Calculated properties

Crystal, Symmetry, Functional, Result
Sn3Ge5, P3m1, PET-OMat-S (machine-learned potential), unit cell volume 228.2 Å³; number of formula units Z 1
Si3Ge2Sn, Imm2, PBE, unit-cell volume 286.3 Å³; number of atoms in the cell 12
HgSnSe, Cmme, r2SCAN+rVV10, volume of the conventional unit cell (Z = 4) 318.6 Å³
Cd6Ga2N, Fm-3m, r2SCAN-L, unit cell volume 727.4 Å³; number of atoms in the cell 36
ZrTi2N3, P-6m2, PBEsol, volume of the unit cell (Z = 2) 121.6 Å³
NbRhPt2, P4/mmm, r2SCAN, unit-cell volume (4 atoms) 60.96 Å³
CaAuInGa, C2/m, PET-OMat-S (machine-learned potential), unit cell volume (16 atoms) 359.3 Å³
WIr2Co, Ama2, PBEsol, unit-cell volume 214.5 Å³; number of formula units Z 4
MgTi8H7, P-3m1, PBE, cell volume 167.5 Å³; number of atoms in the cell 16
C7H7NO3S, P-1, r2SCAN+rVV10, cell volume V (Z = 2) 365.2 Å³
MgGaAlO4, Imma, r2SCAN, cell volume (Z = 4) 269.9 Å³; volume per atom 9.640 Å³
Ca2Zn2SiGe, P-6m2, LDA, volume of the conventional unit cell 118.3 Å³; number of formula units Z 1; volume per atom 19.71 Å³
Nb3Co4Ag, C2/m, PET-OMat-S (machine-learned potential), cell volume 229.2 Å³; number of atoms in the cell 16
ScAsO4, I-4, r2SCAN, volume of the unit cell (Z = 2) 270.2 Å³; volume per atom 22.52 Å³
TiCoAgCu, F-43m, r2SCAN, cell volume (Z = 4) 223.6 Å³
Ni2CoMoO6, P-1, r2SCAN+U, cell volume V (80 atoms) 817.6 Å³
Al6PAs5, R3, HSE06, "volume of the unit cell (hexagonal axes, 36 atoms) 807.7 Å³"
ErMn2Ge2, I4/mmm, PET-OMat-S (machine-learned potential), unit cell volume (Z = 2) 165.7 Å³
pyrite-type CdSe2, -, PBEsol, unit cell volume (12 atoms) 289.6 Å³
Ca5GaSi2, I4/mcm, r2SCAN, unit cell volume (Z = 4) 889.9 Å³; volume per atom 27.81 Å³
BaCaMnTe3, Cmcm, r2SCAN+rVV10, volume of the conventional unit cell (Z = 4) 799.4 Å³
In4Se3S, C2/m, PET-MAD-S 1.6+D3(BJ) (machine-learned potential), conventional cell volume (32 atoms) 918.3 Å³
InAlO3, R-3c, SevenNet-l3i5 (machine-learned potential), "conventional cell volume (hexagonal axes, 30 atoms) 307.8 Å³"
Te2O3F2, P-1, r2SCAN+D3(BJ), unit-cell volume (Z = 2) 198.1 Å³